{"compound": "C4H4N2NiO10V4", "space_group": "Cmcm", "method": "r2SCAN+rVV10", "per-atom electron population of the occupied O(2p) states": 4.8, "occupied O 2p band center relative to the valence band maximum [eV]": -4.65, "per-atom electron population of the occupied N(2p) states": 3.2, "occupied N 2p band center relative to the valence band maximum [eV]": -6.26, "per-atom electron population of the occupied H(1s) states": 0.6, "occupied H 1s band center relative to the valence band maximum [eV]": -7.66}
{"compound": "Ti2Co4Ga3", "space_group": "P-3m1", "method": "DFT (r2SCAN)", "per-atom electron population of the occupied Ti(3d) states": 3.0, "occupied Ti 3d band center relative to the Fermi level [eV]": -2.47, "per-atom electron population of the occupied Co(3d) states": 7.8, "occupied Co 3d band center relative to the Fermi level [eV]": -2.56, "per-atom electron population of the occupied Ga(4s) states": 1.1, "occupied Ga 4s band center relative to the Fermi level [eV]": -7.86}
{"compound": "tetragonal ordered ScMg0.5Zn0.5", "space_group": "P4/mmm", "method": "DFT (r2SCAN)", "per-atom electron population of the occupied Sc(3d) states": 2.1, "occupied Sc 3d band center relative to the Fermi level [eV]": -1.27, "per-atom electron population of the occupied Zn(3d) states": 9.9, "occupied Zn 3d band center relative to the Fermi level [eV]": -7.23}
{"compound": "tetragonal CePaN2Se", "space_group": "I4mm", "method": "DFT (r2SCAN)", "per-atom electron population of the occupied Ce(5d) states": 1.5, "occupied Ce 5d band center relative to the Fermi level [eV]": -4.03, "per-atom electron population of the occupied Ce(4f) states": 1.1, "occupied Ce 4f band center relative to the Fermi level [eV]": -0.89, "per-atom electron population of the occupied Pa(6d) states": 1.9, "occupied Pa 6d band center relative to the Fermi level [eV]": -4.46}